{"formula": "Fe5Ir7", "sg": "Cmmm", "xc": "r²SCAN", "unit-cell volume [Å³]": 321.6, "number of atoms in the cell": 24}
{"formula": "CaV2O6", "sg": "C2/m", "xc": "r²SCAN", "unit-cell volume (18 atoms) [Å³]": 221.6}
{"formula": "Na3Eu2BiS6", "sg": "C2/m", "xc": "HSE06", "unit-cell volume [Å³]": 569.4, "number of formula units Z": 2, "volume per atom [Å³]": 23.72}
{"formula": "TiCa2SiO6", "sg": "P4/mmm, #123", "xc": "MACE-MPA-0+D3(BJ) (machine-learned potential)", "unit-cell volume (Z = 1) [Å³]": 104.0}
{"formula": "AuCaBaSb", "sg": "F-43m, #216", "xc": "PBEsol", "unit-cell volume [Å³]": 473.4, "number of atoms in the cell": 16}
{"formula": "In2Au2PdSb", "sg": "P-4m2, #115", "xc": "LDA", "unit-cell volume (6 atoms) [Å³]": 129.8}
{"formula": "ZnMnNiO4", "sg": "P4322", "xc": "PBE+U", "unit-cell volume (Z = 4) [Å³]": 300.7}
{"formula": "Co8LaCa7N8", "sg": "P-4m2, #115", "xc": "r²SCAN", "unit-cell volume [Å³]": 363.1, "number of atoms in the cell": 24}